First-principles data

* tetragonal Cu2HgMnS4 (space group I-42m): DFT (r2SCAN) enthalpy of formation -0.5 eV atom⁻¹
* monoclinic K2AcPuO6 (space group P2_1/c): DFT (r2SCAN) energy separation to the next valence band of the same spin 0.00 eV
* orthorhombic Fe5Ir (space group Cmmm): DFT (r2SCAN) total DOS at the Fermi energy calculated with SOC 0.58 per eV per atom, SOC-corrected cohesive energy 5.01 eV atom⁻¹
* triclinic Hf2TiO5 (space group P1): r2SCAN+U average volume per atom 12 Å^3/atom
* monoclinic copper(II) tantalate (space group C2/m): DFT (r2SCAN) average volume per atom 12 Å^3/atom
* FrHBrCl (space group Pm): hybrid DFT (HSE06) computed band-gap energy 5.5 eV
* trigonal RbKSn2Bi2 (space group P3m1): r2SCAN+rVV10 basal-plane hole effective mass 0.36 m₀, effective hole mass along the crystallographic c axis 0.11 m₀
* SnS2 (space group Fd-3m): DFT (PBEsol) wavenumber of the lowest-lying optical phonon at the Brillouin zone centre (negative if imaginary) 57.55 cm^-1